Calculated properties

rocksalt lead(II) telluride; DFT-PBEsol; cell volume V 267.5 Å³; number of atoms in the cell 8
bismuthyl iodide (BiOI) [Cmcm]; r2SCAN+rVV10; cell volume V 311.4 Å³; number of formula units Z 4
barium bismuth niobium oxide (Ba₂BiNbO₆) [I4/m]; DFT-HSE06; cell volume V 312.2 Å³; number of formula units Z 2
elpasolite cesium silver bismuth chloride; r2SCAN+D3; cell volume V 1242 Å³; number of atoms in the cell 40; volume per atom 31.04 Å³
intermetallic MgTiTa [P4/nmm]; DFT-PBEsol; cell volume V 113.0 Å³; number of formula units Z 2; volume per atom 18.83 Å³
intermetallic Ta₆FeGa [Pm3̄]; DFT-r2SCAN; cell volume V (8 atoms) 134.4 Å³
ZnAlSbS [R3m]; DFT-r2SCAN; cell volume V (hexagonal axes) 296.3 Å³; number of atoms in the cell 12
thallium silver bismuth chloride (Tl₂AgBiCl₆) [P2₁/c]; r2SCAN+rVV10; cell volume V (20 atoms) 562.6 Å³
titanium(IV) oxysulfate (TiO(SO₄)) [Pnma]; r2SCAN+rVV10; cell volume V 381.4 Å³; number of atoms in the cell 28
cesium gold lutetium iodide (Cs₂AuLuI₆) [P4/mmm]; DFT-r2SCAN; cell volume V 448.3 Å³; number of formula units Z 1
Pt2Ag3 [I4/mmm]; DFT-r2SCAN; cell volume V 163.2 Å³; number of atoms in the cell 10
SnSi₄Ge₁₁ [Pm]; GFN1-xTB (tight binding); cell volume V (16 atoms) 385.2 Å³
D03-ordered triiron aluminide; EAM (force field); cell volume V (16 atoms) 200.6 Å³
ZrTi4N5 [I4/m]; DFT-r2SCAN; cell volume V 202.1 Å³; number of atoms in the cell 20; volume per atom 10.10 Å³
Y₂Be₂MnSi₂O₁₀ [P2₁/c]; r2SCAN+U; cell volume V (34 atoms) 356.7 Å³; volume per atom 10.49 Å³
intermetallic TiPtPb [F4̄3m]; DFT-PBEsol; cell volume V (12 atoms) 245.0 Å³